Computed values

monoclinic NiCo2Se4 in C2/m | r²SCAN | ΔH$_f$: -0.31 eV atom⁻¹
SrNi2As2 in I4/mmm, -1.5% biaxial strain in the (100) plane | WC | average DOS within approximately ±0.2 eV of the Fermi level: 0.522 states/eV per atom
BaYMn2O5 in P4/mmm | r²SCAN+U | unscreened intraband plasma energy: 2.67 eV | smallest principal value of unscreened ħω_p: 0.03 eV | lowest plasmon energy: 1.49 eV | interband transition threshold: 3.24 eV | width Δ(ħω) of the transparency band above the plasmon: 1.75 eV | solar absorptance α$_s$ (opaque): 73 %
Ba$_2$SnO$_4$(001) covered by SrMg(100) | r²SCAN+rVV10 (remark: this method failed a lab check: work of separation) | interfacial work of separation: 1.34 J/m²
B20 ruthenium monosilicide, vacancy on the silicon sublattice, optimal growth conditions for forming the defect | r²SCAN with HSE06 band edges (remark: further charges may be stable) | formation energy (charge -1, Fermi level at VBM): 2.04 eV | formation energy (charge -2, Fermi level at VBM): 2.56 eV | formation energy (charge -3, Fermi level at VBM): 3.03 eV | formation energy (charge -4, Fermi level at VBM): 4.00 eV
orthorhombic barium fluoride | PET-OMAD-S (machine-learned potential) | G$_{Hill}$: 16.84 GPa | isotropic Young's modulus in the Voigt–Reuss–Hill (VRH) scheme: 45.89 GPa | Poisson's ratio ν$_H$ in the Hill approximation: 0.363 | longitudinal sound speed in the polycrystalline material: 3.762 km s⁻¹ | shear sound speed (polycrystalline): 1.747 km s⁻¹ | Debye temperature from elastic wave velocities: 225.2 K; vs measured: BaF2 (CaF2 type, Fm-3m): Debye temperature = 294 K (298 K, diffraction, X-ray Debye-Waller factors); BaF2 (Fm-3m): Young's modulus = 65.3 GPa (single crystal, in the (111) plane, from single-crystal elastic compliances); BaF2 (fluorite, Fm-3m): shear modulus = 25.1 GPa, longitudinal speed of sound = 4.342 km/s (298 K, Hill average, pulse superposition), transverse speed of sound = 2.28 km/s (polycrystal); BaF2 (phase not stated): Poisson's ratio = 0.31 (195 K, Hill average of single-crystal elastic constants)
NpLaN$_3$ in Pnma, No. 62 | r²SCAN | energy above the convex hull: 0.0 meV/atom | cohesive energy E$_c$: 6.09 eV atom⁻¹ | calculated density: 9.30 g/cc | formation energy with SOC: -1.600 eV atom⁻¹
ZnSr$_2$N$_2$ in I4/mmm, No. 139, europium atom occupying a strontium lattice site, optimal growth conditions for forming the defect | r²SCAN with HSE06 band edges (remark: further charges may be stable) | defect formation energy at mid-gap: -0.08 eV
Sn$_6$Te$_5$Se in C2/m, No. 12 | r²SCAN+rVV10 | EFG tensor eigenvalue V$_{zz}$ for Se: 0.60 ×10²¹ V/m² | (V$_{xx}$ − V$_{yy}$)/V$_{zz}$ at the Se site: 0.11
Ga$_5$PdLa in P4/mmm, No. 123 | r²SCAN | ΔH$_f$: -0.52 eV atom⁻¹
SiO$_2$ (silica) in P2$_1$/c, No. 14, +1.5% isotropic strain within the (100) plane | GGA-PBEsol | calculated VBM–CBM gap: 5.54 eV; vs measured: unstrained SiO2 (phase not stated): band gap = 9.0 eV (indirect)
VFeCo2 in P4/mmm | r²SCAN | wavelength of the reflectance dip: 440 nm | reflectance at the dip: 57 %
Sn$_2$NiF$_6$ in P$\bar{3}$, No. 147 | r²SCAN+U+rVV10 | energy separation to the next valence band of the same spin: 0.04 eV
LaAs$_3$ in C2/m, No. 12 | r²SCAN | mean atomic volume: 23.7 Å3/atom
ZnNiSr in C2/m, No. 12 | r²SCAN | unscreened intraband plasma energy: 3.99 eV | smallest principal value of unscreened ħω_p: 2.85 eV | lowest plasmon energy: 6.07 eV | plasmonic figure of merit −ε′/ε″ at 633 nm: 0.19 | solar absorptance α$_s$ (opaque): 41 % | visible light transmission (VLT) through a 10 nm film: 29 %
Ru$_3$Sc$_3$AsP$_2$ in P$\bar{6}$2m, No. 189 | r²SCAN | EFG tensor eigenvalue V$_{zz}$ for P: -3.05 ×10²¹ V/m² | (V$_{xx}$ − V$_{yy}$)/V$_{zz}$ at the P site: 0.00
IrCo$_4$Fe in P4/mmm, No. 123 | r²SCAN | bulk elastic modulus: 216 GPa
Sc$_5$RbTe$_8$ in C2/m, No. 12, at a temperature of 300 K | r²SCAN+rVV10 | phonon thermal conductivity in the a direction inside one 100 nm grain: 0.61 W/(m K) | b-axis lattice thermal conductivity of a single 100 nm grain: 1.4 W/(m K) | intragrain lattice thermal conductivity along c for a grain size of 100 nm: 0.51 W/(m K)
CdNdFrSe$_3$ in Cmcm, No. 63 | r²SCAN+rVV10 shifted to the HSE06 gap | refractive index extrapolated to infinite wavelength: 2.33 | high-frequency relative permittivity: 5.43 | 589 nm refractive index: 2.49 | Δn (long-wavelength limit): 0.110 | optical birefringence at 589 nm: 0.143 | Abbe's number: 10
Li5SbO5 in C2/m, electrons | r²SCAN + SOC | thermopower S with 1e+18 carriers/cm³ at 300 K: -418 μV/K | thermopower S with 1e+19 carriers/cm³ at 300 K: -227 μV/K | thermopower S with 1e+20 carriers/cm³ at 300 K: -76 μV/K
BiZnIr in I4/mmm, No. 139, Mössbauer hyperfine parameters of 193Ir | r²SCAN | isomer shift (IS) at the Ir site relative to Ir metal: -0.66 mm/s
Ga$_2$LiNaSi$_4$O$_{12}$ in C2, No. 5 | HSE | calculated lowest direct bandgap: 6.62 eV | calculated fundamental gap including spin–orbit effects: 6.47 eV
Cu2Ga2SeS3 in C2, Dy on Cu's site, in the growth that favours it most | r²SCAN with HSE06 band edges (remark: further charges may be stable) | defect formation energy at mid-gap: 2.76 eV
B2 titanium aluminide | HSE | ΔH$_f$: -0.31 eV atom⁻¹; vs measured: TiAl (P4/mmm): formation enthalpy = -0.377 eV/atom (298 K)
Mo(110)/LiTaO$_3$(11$\bar{2}$0) interface | r²SCAN+rVV10 | vertical distance across the interface: 1.50 Å
Sn$_2$TaZrS$_8$ in P2/m, No. 10, -1.2% isotropic strain within the (100) plane | HSE06+D3(BJ) | calculated VBM–CBM gap: 0.00 eV
Sc3Pd2In3 in P-62m | r²SCAN | ħω_p: 3.86 eV | rms band velocity at the Fermi level: 4.43 ×10⁵ m/s | interconnect figure of merit ρλ: 15.9 ×10⁻¹⁶ Ω m² | smallest principal plasma frequency: 2.94 eV | max. plasma freq.: 5.24 eV | ρλ product along the best axis: 9.20 ×10⁻¹⁶ Ω m²
Ga$_2$Co$_3$Ge$_2$ in R$\bar{3}$m, No. 166, (01$\bar{1}$8)-oriented surface, nonmagnetic calculation | r²SCAN+rVV10 | surface energy per unit area: 1.60 J/m²
BiPt$_7$ in Fm$\bar{3}$m, No. 225 | r²SCAN | EFG tensor eigenvalue V$_{zz}$ for Bi: 0.00 ×10²¹ V/m²
Re$_2$Tl$_3$NBr$_{10}$ in I4/mmm, No. 139 | HSE | calculated VBM–CBM gap: 1.75 eV
InPdSr$_2$O$_6$ in P2$_1$/c, No. 14 | r²SCAN | single-crystal elastic constant C44: 65.2 GPa | single-crystal elastic constant C55: 57.4 GPa | single-crystal elastic constant C66: 61.2 GPa | single-crystal elastic constant C15: -2.7 GPa | single-crystal elastic constant C25: 0.8 GPa | single-crystal elastic constant C35: -0.2 GPa
film of KErS$_2$(0001) on MgTe$_2$(110) | r²SCAN+rVV10 with HSE06 band edges (remark: 4f levels left out) | valence-band edge of KErS$_2$ above that of MgTe$_2$: 1.21 eV | conduction-band edge of KErS$_2$ above that of MgTe$_2$: 2.66 eV